First-principles data

hexagonal SnSc2O5 (#194) by r2SCAN+rVV10 → total spin moment 0.00 μB per formula unit
rhombohedral Co12LaB6 (#166) by r2SCAN meta-GGA → total spin moment 9.56 μB per formula unit